DFT results

Task: estimate the r²SCAN result for an isolated Fe impurity in TiCoSi in Pnma (remark: it replaces Co).
Answer: heat of solution at saturation 0.26 eV, change of volume 0.3 Å³ per solute atom and solute moment -1.1 μB

Q: What does r²SCAN give for an isolated Zr impurity in Ti7TaC8 in Fm-3m (remark: it replaces Ta)?
A: The heat of solution at saturation is 0.56 eV and the change of volume is 4.0 Å³ per solute atom.

Task: estimate the r²SCAN result for an isolated Nb impurity in ScNiSn in P-62m (remark: it replaces Sc).
Answer: heat of solution at saturation 0.98 eV and change of volume -3.7 Å³ per solute atom

Task: estimate the r²SCAN result for dilute B_Si in ordered TiGe0.25Si1.75 in P-1.
Answer: heat of solution at saturation 1.27 eV and change of volume -7.0 Å³ per solute atom

Q: What does r²SCAN give for dilute B_Si in Hf2AlSi2 in Immm?
A: The heat of solution at saturation is 0.99 eV and the change of volume is -8.2 Å³ per solute atom.

Task: estimate the r²SCAN result for a dilute Co solute in W2N in P63/mmc (remark: it replaces W).
Answer: heat of solution at saturation 0.46 eV, change of volume -3.4 Å³ per solute atom and solute moment 1.4 μB

Task: estimate the r²SCAN result for a dilute Ir solute in η-AuSn4 in Ccce (remark: it replaces Au).
Answer: heat of solution at saturation -0.35 eV and change of volume -10.6 Å³ per solute atom

Q: What does r²SCAN give for an isolated Cu impurity in hexagonal zirconium monophosphide (remark: it replaces Zr)?
A: The heat of solution at saturation is 0.87 eV and the change of volume is 1.4 Å³ per solute atom.

Q: What does r²SCAN give for a dilute Mn solute in alpha-ZrSi in Pnma (remark: it replaces Zr)?
A: The heat of solution at saturation is 1.08 eV, the change of volume is -4.2 Å³ per solute atom and the solute moment is 3.8 μB.

Task: estimate the r²SCAN result for an isolated Al impurity in rock-salt tantalum monocarbide in Fm-3m (remark: it replaces Ta).
Answer: heat of solution at saturation 0.48 eV and change of volume -2.8 Å³ per solute atom

Q: What does r²SCAN give for dilute O_N in ordered Hf0.25Ti0.75N in Pm-3m?
A: The heat of solution at saturation is 0.45 eV and the change of volume is 1.6 Å³ per solute atom.

Task: estimate the r²SCAN result for a dilute Sr solute in tetragonal Mo5Si3 in I4/mcm (remark: it replaces Mo).
Answer: heat of solution at saturation 4.23 eV and change of volume 12.9 Å³ per solute atom

Task: estimate the r²SCAN result for an isolated Cu impurity in Pt5InP in P4/mmm (remark: it replaces In).
Answer: heat of solution at saturation -0.11 eV and change of volume -6.5 Å³ per solute atom

Q: What does r²SCAN give for dilute Sr_Ti in cubic titanium monocarbide?
A: The heat of solution at saturation is 6.98 eV and the change of volume is 14.6 Å³ per solute atom.

Task: estimate the r²SCAN result for an isolated Ga impurity in C49 zirconium disilicide (remark: it replaces Si).
Answer: heat of solution at saturation -0.12 eV and change of volume 1.6 Å³ per solute atom

Task: estimate the r²SCAN result for a dilute Sn solute in V2AlC MAX phase in P63/mmc (remark: it replaces Al).
Answer: heat of solution at saturation 0.07 eV and change of volume 4.2 Å³ per solute atom

Q: What does r²SCAN give for an isolated As impurity in TaRhGe in Pnma (remark: it replaces Ge)?
A: The heat of solution at saturation is 0.16 eV and the change of volume is -0.1 Å³ per solute atom.

Task: estimate the r²SCAN result for an isolated Se impurity in ScMn6Sn6 in P6/mmm (remark: it replaces Sn).
Answer: heat of solution at saturation 1.55 eV and change of volume 4.0 Å³ per solute atom

Task: estimate the r²SCAN result for an isolated P impurity in orthorhombic TiNiSi (remark: it replaces Si).
Answer: heat of solution at saturation -0.10 eV and change of volume -2.1 Å³ per solute atom

Q: What does r²SCAN+rVV10 give for an isolated Sr impurity in Y5In2Bi2 in Cmce (remark: it replaces Y)?
A: The heat of solution at saturation is 0.28 eV and the change of volume is 10.4 Å³ per solute atom.

Q: What does r²SCAN give for a dilute Mn solute in Zr3Ti2Ga3 in P63/mcm (remark: it replaces Ga)?
A: The heat of solution at saturation is 0.35 eV, the change of volume is -0.6 Å³ per solute atom and the solute moment is -3.3 μB.

Task: estimate the r²SCAN result for a dilute Co solute in Zr3CuO in Cmcm (remark: it replaces Cu).
Answer: heat of solution at saturation -0.07 eV and change of volume -2.8 Å³ per solute atom

Q: What does r²SCAN give for an isolated Te impurity in BaNi2Ge2 in Pnma (remark: it replaces Ge)?
A: The heat of solution at saturation is 2.27 eV and the change of volume is 5.9 Å³ per solute atom.

Q: What does r²SCAN give for an isolated Si impurity in FeCo3 in Fm-3m (remark: it replaces Co)?
A: The heat of solution at saturation is 0.10 eV and the change of volume is -0.8 Å³ per solute atom.

Task: estimate the r²SCAN result for an isolated S impurity in B2 ruthenium aluminide in Pm-3m (remark: it replaces Al).
Answer: heat of solution at saturation 0.98 eV and change of volume -2.1 Å³ per solute atom

Task: estimate the r²SCAN result for an isolated S impurity in WFeB in Pnma (remark: it replaces B).
Answer: heat of solution at saturation 2.37 eV and change of volume 5.2 Å³ per solute atom

Task: estimate the r²SCAN result for an isolated Si impurity in Mo3Al8 in C2/m (remark: it replaces Al).
Answer: heat of solution at saturation 0.27 eV and change of volume -2.8 Å³ per solute atom

Q: What does r²SCAN give for an isolated Mo impurity in rock-salt vanadium mononitride in Fm-3m (remark: it replaces V)?
A: The heat of solution at saturation is 1.46 eV, the change of volume is 3.4 Å³ per solute atom and the solute moment is 0.3 μB.